First-principles data

r2SCAN+U predicts that UCs₂IBr₅ (space group I4mm, No. 107) has a size of the spin moment per uranium atom with spin-orbit interaction included of 1.84 μB and a net μ_spin (SOC) of 1.90 μB per formula unit.
r2SCAN gives Li5Rh3In8 (space group Pm-3m) a D_calc of 7.59 g/cm3, an E_compound − E_competing phases of 27 meV atom⁻¹, an E_coh of 3.15 eV atom⁻¹ and a D(EF) of 0.31 per eV per atom.
r2SCAN with HSE06 band edges predicts that Hg_Cu in AlHg₂CuS₄ (space group I4̄, No. 82) (in the growth regime where the defect forms most readily) (remark: further charges may be stable) has an E_f(q = +1, EF = E_VBM) of -0.61 eV and an E_f(q = 0, EF = E_VBM) of 0.71 eV.
LDA predicts that Ni2AgZn (space group P4/mmm) has a min. optical phonon freq. at Γ (imag. as negative) of 152.4 cm⁻¹.
r2SCAN+rVV10 predicts that α-CdP₂(100) with a cubic Ca(110) overlayer (remark: this method failed a lab check: work of separation) has a work of interfacial separation of 1.59 J/m².
r2SCAN gives PbEuO₂H₂Br₂ (space group Cm, No. 8) a me* along a of 0.45 m₀, an effective electron mass in the b direction of 0.65 m₀ and an electron effective mass perpendicular to the ab plane of 15 m₀.
r2SCAN+rVV10 with HSE06 band edges predicts that F_S in chalcostibite CuSbS₂ (Wyckoff 4c, x = 0.38, y = 0.25, z = 0.6, in the chemical potential limit that most favors the defect) (remark: further charges may be stable) has an E_f(q = +1, EF = E_VBM) of 0.38 eV, an E_f(q = 0, EF = E_VBM) of 1.51 eV and an E_f(q = -1, EF = E_VBM) of 2.59 eV.
r2SCAN+U gives PuTl₃Br₆ (space group P2₁/c, No. 14) a formation energy from the elements of -1.4 eV atom⁻¹.